According to GGA-PBEsol, LaZnAl3 (space group I-4m2, tetragonal) has a volume of the conventional unit cell (10 atoms) of 201.5 Å³.

At the r2SCAN+U level, MnTiO3-I shows a volume of the conventional unit cell (hexagonal axes, Z = 6) of 327.3 Å³ and a volume per atom of 10.91 Å³.

At the r²SCAN level, BaV2O6 (space group P21/c, monoclinic) shows a volume of the conventional unit cell (Z = 2) of 239.6 Å³.

At the r²SCAN level, Nb2Ru2CN (space group Imma, orthorhombic) shows a volume of the conventional unit cell of 290.7 Å³, a number of atoms in the cell of 24 and a volume per atom of 12.11 Å³.

At the r²SCAN level, CaBi2Se2S2 (space group R-3m, rhombohedral) shows a volume of the conventional unit cell (hexagonal axes, 21 atoms) of 580.4 Å³.

At the r2SCAN+rVV10 level, TlBi3O4Br2 (space group P4/mmm, tetragonal) shows a volume of the conventional unit cell of 203.9 Å³, a number of atoms in the cell of 10 and a volume per atom of 20.39 Å³.

According to SevenNet-0 (machine-learned potential), cubic perovskite PbZrO3 has a volume of the conventional unit cell of 74.55 Å³, a number of atoms in the cell of 5 and a volume per atom of 14.91 Å³.

According to LDA, MgCdSn2O4 (space group P4mm, tetragonal) has a volume of the conventional unit cell of 108.4 Å³, a number of formula units Z of 1 and a volume per atom of 13.55 Å³.

According to r²SCAN, BaBeS2 (space group C2/c, monoclinic) has a volume of the conventional unit cell (Z = 4) of 362.1 Å³ and a volume per atom of 22.63 Å³.

At the GGA-PBEsol level, Li2ZnO4 (space group I41/amd, tetragonal) shows a volume of the conventional unit cell of 269.9 Å³, a number of atoms in the cell of 28 and a volume per atom of 9.640 Å³.

According to HSE06+D3, SnS2 (space group Fdd2, orthorhombic) has a volume of the conventional unit cell (Z = 24) of 2095 Å³.

According to PET-OMAD-S (machine-learned potential), In2NP (space group P3m1) has a volume of the conventional unit cell of 80.71 Å³ and a number of formula units Z of 1.

According to PET-OMat-S (machine-learned potential), Hg2Pb (space group Fd-3m, cubic) has a volume of the conventional unit cell of 671.2 Å³ and a number of formula units Z of 8.

According to EAM (force field), ordered Ta3W0.5Mo0.5 (space group Fmmm, orthorhombic) has a volume of the conventional unit cell of 555.0 Å³ and a number of atoms in the cell of 32.

At the LDA level, MgCN2 (space group R-3m, rhombohedral) shows a volume of the conventional unit cell (hexagonal axes, Z = 3) of 127.2 Å³ and a volume per atom of 10.60 Å³.

At the r²SCAN level, Ba2ScTaO6 (space group P4/mmm, tetragonal) shows a volume of the conventional unit cell of 140.1 Å³, a number of atoms in the cell of 10 and a volume per atom of 14.01 Å³.